First-principles data

Compound	Space group	Functional	Result
I6 K1 La1 Li1 Na1	R3	MACE-MPA-0 (machine-learned potential)	cell volume (hexagonal axes) 1287 Å³; number of formula units Z 3
4H-PbI2	-	PET-OMAD-S+D3(BJ) (machine-learned potential)	unit-cell volume (6 atoms) 226.7 Å³
N4 Si1 Y4	Cmcm	r2SCAN	volume of the conventional unit cell 533.5 Å³; number of atoms in the cell 36
Au2ZnGeS4	I-42m	r2SCAN	unit-cell volume 338.5 Å³; number of formula units Z 2; volume per atom 21.15 Å³
C1 Hf2 Si1	Pmc21	PBEsol	unit cell volume (8 atoms) 111.1 Å³
Ge1 N2 O1 Si1	Cc	PBEsol	volume of the unit cell (20 atoms) 257.7 Å³; volume per atom 12.89 Å³
InLiH2F2	R3m	SevenNet-l3i5+D3(BJ) (machine-learned potential)	cell volume V (hexagonal axes, Z = 3) 215.4 Å³
Ga2 K1 Ni4	I4/mcm	PBE	cell volume V (Z = 4) 430.9 Å³